First-principles data

## BaSrHgF6 (P3m1), element: F, temperature: 800, vacancies: 0
PET-MAD, by classical dynamics results
log10 D*(F) at 800 K (value or upper limit, perfect crystal, universal-potential MD): -5.29 cm²/s
log ionic conductivity log₁₀ σ_F at 800 K, or its upper bound, from universal-potential MD simulations of the ideal crystal: -0.16 S/cm
activation energy for F diffusion in the perfect crystal from MD with a universal potential: 0.40 eV